Computed values

With r2SCAN, we obtain for Tl3PO4 [P63] a Kurtz–Perry effective second-harmonic generation coefficient d_KP of 4.85 pm/V, a maximum SHG coefficient d for parallel pump and harmonic polarizations of 11.6 pm/V and a Miller's rule coefficient Δ of 0.140 pm/V. With r2SCAN, we obtain for orthorhombic Ag2Au6Sb [Cmmm, #65] a mean imaginary part of the interband dielectric function from 800 to 2500 nm of 58.